Computed values

compound	functional	volumetric mass density [g/cm³]
m = 4 monophosphate tungsten bronze W2O4(PO4)	r²SCAN+U	5.73